Calculated properties

At the HSE06 level, monoclinic Ga2S3 (Cc) shows a calculated lowest direct band-gap energy E_dir of 3.008 eV and a harmonic mean of the directional hole effective masses of 1.023 m_e. In experiments on it, the optical gap is 3.44 eV (α, monoclinic).
At the r2SCAN and r2SCAN+rVV10 level, WMo2Se4S2 (P3m1) shows a largest electro-optic tensor element r_ij of 0.77 pm/V, a (n³r)_max of 15.5 pm/V and a highest n³r normalized by the relative permittivity in the field direction of 1.80 pm/V.
According to r2SCAN+U, CoNa2GeO4 (Pmn21, No. 31) has a shortest Ge–O distance of 1.75 Å, a shortest Co–O distance of 1.95 Å and a shortest Na–O distance of 2.23 Å.
At the HSE06 level, the barium tantalum tungsten oxide Ba2Ta3WO12 (R-3m, No. 166) shows a maximum magnitude of the atomic-sphere moment μ(W) of 0.44 μ_B.
At the r2SCAN level, La6Pt4Bi (Cmcm) shows a calculated band gap including spin-orbit coupling of 0.00 eV.
At the r2SCAN + spin-orbit coupling level, electrons in TaZn2LaBa2O8 (P4/mmm, No. 123) (remark: The undoped crystal's own electrons and holes change the coefficient by 10 μV/K or more up to 10¹⁸ per cm³ at 300 K, up to 10¹⁹ at 600 K and up to 10²⁰ at 900 K, and the second set's often at heavier doping and lower temperature too. Those values hang on the gap, and on giving electrons and holes the same relaxation time. r2SCAN usually makes a gap too narrow. HSE06 gives these bands a gap of 1.27 eV) shows a S (300 K, doping 1e+18 cm⁻³) of -411 μV K⁻¹, a S (300 K, doping 1e+19 cm⁻³) of -261 μV K⁻¹ and a S (300 K, doping 1e+20 cm⁻³) of -76 μV K⁻¹.
According to HSE06, the cobalt osmium phosphide CoOs2P6 (P-1, No. 2) (wavelength: 248) has a HSE06 refractive index at 248 nm of 3.82 and a birefringence Δn (λ = 248 nm, HSE06 bands) of 0.353.
According to LDA, the Mn-Pt compound MnPt2 (Immm, No. 71) (remark: not the ground state) has a net spin moment of 1.1 Bohr magnetons per atom.
According to r2SCAN shifted to the HSE06 gap, the rubidium bismuth magnesium fluoride Rb2BiMg3F12 (R-3m, No. 166) has an ordinary refractive index at 589 nm of 1.53 and a c-axis refractive index at 589 nm of 1.52.
At the PBEsol level, β-brass (CuZn) (Pm-3m) shows a calculated band gap of 0.0 eV. When CuZn (Pm-3m) is measured, the band gap is 0 eV (metallic, no gap).
According to rVV10, a sheet of As2S2Se (P21/c, No. 14) (2-layer stack) has a cleavage energy E_cl of 0.4 J m⁻².
At the r2SCAN+U level, the gadolinium nickel oxide GdNi2O4 (Fd-3m, No. 227) shows a Gd local moment of 6.80 μ_B, a Ni local moment of 1.49 μ_B and an O local moment of -0.05 μ_B.
At the r2SCAN+rVV10 with HSE06 band edges level, F-43m AlSb(110) on Fm-3m MgS(100), fit 2 shows a band offset VBM(AlSb) − VBM(MgS) of 2.28 eV and a band offset CBM(AlSb) − CBM(MgS) of 0.00401 eV.
At the r2SCAN+U level, NiFe3Sb2(PO4)6 (R3) shows an electron effective mass in the ab plane of 5.6 m_e.
According to LDA, a (100)-oriented surface of magnesium carbide MgC2 (P42/mnm, No. 136) (film 3.9 angstroms in thickness) has an E_vac − E_CBM of 3.5 eV.
According to M08-SO, 1T-HfSe2 (ε_biax = -0.75% in the (0001) plane) has a calculated band gap of 3.3 eV. In experiments on unstrained HfSe2 (P-3m1), the band gap is 1.1 eV.